DFT results

[DFT-LDA] AcOH [R-3m], (10-10) surface, 4.8 Å film: surface EA = 2.40 eV
[hybrid DFT (HSE06)] barium niobium oxide (BaNb2O6) [Pbam, no. 55], (100) face, O-terminated, with O and O beneath, from the bulk band edges: surface EA = 3.13 eV
[hybrid DFT (HSE06)] fergusonite YNbO4, (010) face, terminated by 2 O, with Y beneath, from the bulk band edges: surface EA = 3.18 eV
[r2SCAN+rVV10] Ga2GeTe [I-42d, no. 122], (101) face, terminated by a half-occupied layer of Te, with Ga beneath, from the bulk band edges: surface EA = 4.31 eV
[DFT (r2SCAN)] Ba2TmNbO6 [Fm-3m], (110) surface, ending in 2 O over Ba2TmNbO2, from the bulk band edges (remark: 4f levels left out): surface EA = 2.51 eV
[r2SCAN+rVV10] SbSiSe3 [R-3, no. 148], (0001) face, terminated by 3 Se, with Si beneath, from the bulk band edges: surface EA = 4.37 eV
[r2SCAN+U] Na14Mn2O9 [P-3], (10-10) surface, ending in Na2O over Na2O and Na2O, from the bulk band edges: surface EA = 1.35 eV
[r2SCAN+U] magnesium nickel oxide (Mg6NiO8) [Fm-3m, no. 225], (100) face, Mg2NiO4-terminated, with O beneath, from the bulk band edges: surface EA = 4.26 eV
[DFT (r2SCAN)] radium cadmium antimonide (RaCd2Sb2) [P-3m1, no. 164], (10-11) face, 11.1 Å film: surface EA = 3.00 eV
[r2SCAN+rVV10] Zn2Sn2Sb3P [C2, no. 5], (001) face, terminated by a half-occupied layer of Sb, with Zn beneath, from the bulk band edges: surface EA = 4.24 eV
[hybrid DFT (HSE06)] rubidium thulium sulfide (RbTmS2) [R-3m, no. 166], (10-14) face, S-terminated, with RbTm beneath, from the bulk band edges (remark: 4f levels left out): surface EA = 1.93 eV
[hybrid DFT (HSE06)] LaBO3 [Pnma, no. 62], (101) face, terminated by 2 O, with La beneath, from the bulk band edges: surface EA = -0.04 eV